First-principles data

Task: estimate the DFT (PBEsol) result for TaSiGe2 in R-3m.
Answer: bulk resistivity × MFP, directional mean 12.34 10⁻¹⁶ Ω m², in-plane ρ_0 × λ (⊥ c) 12.53 10⁻¹⁶ Ω m², bulk resistivity × MFP, c direction 11.98 10⁻¹⁶ Ω m², polycrystalline Poisson's ratio ν (Hill average) 0.303, longitudinal sound velocity v_l (polycrystalline) 4.595 km s⁻¹ and polycrystalline shear wave velocity 2.442 km s⁻¹

Q: What does DFT (PBEsol) give for W2GeSi in P-6m2?
A: The bulk resistivity × MFP, directional mean is 19.00 10⁻¹⁶ Ω m², the in-plane ρ_0 × λ (⊥ c) is 23.48 10⁻¹⁶ Ω m², the bulk resistivity × MFP, c direction is 13.74 10⁻¹⁶ Ω m², the polycrystalline Poisson's ratio ν (Hill average) is 0.278, the longitudinal sound velocity v_l (polycrystalline) is 5.431 km s⁻¹ and the polycrystalline shear wave velocity is 3.010 km s⁻¹.